Computed values

Ba2Cu (P-3m1) by PET-OMAD-S (machine-learned potential) → conventional cell volume 134.5 Å³, number of formula units Z 1, volume per atom 44.83 Å³
MgSc5Mn3Ni3 (Imm2) by PBEsol → cell volume V (Z = 2) 374.7 Å³, volume per atom 15.61 Å³
Na2BeSiO4 (Pca2_1) by r2SCAN → volume of the conventional unit cell 665.6 Å³, number of formula units Z 8, volume per atom 10.40 Å³
MnWI5 (Ama2) by r2SCAN+U → conventional cell volume (28 atoms) 1305 Å³, volume per atom 46.62 Å³
LaReN3 (R-3c) by r2SCAN → cell volume (hexagonal axes, Z = 6) 367.2 Å³, volume per atom 12.24 Å³
InGaTeO6 (P321) by r2SCAN → conventional cell volume (Z = 3) 306.4 Å³
FeCo2B (Pnma) by r2SCAN → unit cell volume 152.0 Å³, number of formula units Z 4
CrNbS2Se2 (P2/m) by rev-vdW-DF2 → cell volume V 117.2 Å³, number of formula units Z 1
rock-salt CaS (Fm-3m) by PBE → cell volume (8 atoms) 186.7 Å³
RhIr4 (I4/m) by r2SCAN → unit cell volume 141.0 Å³, number of atoms in the cell 10
LaNiCuSi2 (I-4m2) by LDA → unit-cell volume 158.8 Å³, number of atoms in the cell 10, volume per atom 15.88 Å³
In3AlN2P2 (Amm2) by PBEsol → unit-cell volume (16 atoms) 297.0 Å³
Ni3Ga3Al (R3m) by r2SCAN → unit-cell volume (hexagonal axes, Z = 3) 273.4 Å³
stannite Cu2ZnSiTe4 (I-42m) by r2SCAN+rVV10 → unit cell volume 418.9 Å³, number of formula units Z 2, volume per atom 26.18 Å³
SrCuSeF (P4/nmm) by PET-OMAD-S (machine-learned potential) → cell volume V (Z = 2) 140.4 Å³, volume per atom 17.55 Å³
PbBi2Te4 (I-4m2) by GFN1-xTB (tight binding) → cell volume 453.9 Å³, number of formula units Z 2, volume per atom 32.42 Å³
TiGeSi2O8 (P3m1) by rSCAN → unit cell volume (12 atoms) 232.9 Å³, volume per atom 19.41 Å³
GePb7 (P-43m) by PW91 → unit cell volume 328.5 Å³, number of atoms in the cell 8
InGa2AlAs4 (I-4) by r2SCAN → unit cell volume 385.5 Å³, number of formula units Z 2
HgTe (F-43m) by PBE+D3 → conventional cell volume 284.9 Å³, number of atoms in the cell 8, volume per atom 35.62 Å³
LaAu4 (I4/mmm) by HSE06 → unit cell volume 218.0 Å³, number of formula units Z 2
BaIr (P6_3/mmc) by PBEsol → unit-cell volume (4 atoms) 116.4 Å³
WPt5 (P2/m) by PBEsol → volume of the unit cell 90.45 Å³, number of atoms in the cell 6
MgMo2O7 (P2_1/c) by r2SCAN → conventional cell volume 633.2 Å³, number of formula units Z 4
Hf2Nb (P-3m1) by PBE → unit-cell volume 128.2 Å³, number of formula units Z 2
BiSb15Br48 (Cm) by HSE06+D3 → unit cell volume 4086 Å³, number of atoms in the cell 128
InGa2P3 (P3m1) by PBEsol → volume of the conventional unit cell 130.8 Å³, number of formula units Z 1
Na2CuCl3 (P-3m1) by WC → unit cell volume (6 atoms) 118.6 Å³, volume per atom 19.77 Å³
WCu3 (P4/mmm) by BEEF-vdW → conventional cell volume 53.17 Å³, number of atoms in the cell 4
Sn3C2Ge (Imm2) by HSE06 → cell volume 233.2 Å³, number of atoms in the cell 12
Ba4Zr3O10 (I4/mmm) by PBEsol → cell volume V (Z = 2) 526.8 Å³, volume per atom 15.49 Å³
CsCd2NpBr8 (P-3) by r2SCAN+rVV10 → cell volume 421.0 Å³, number of atoms in the cell 12, volume per atom 35.08 Å³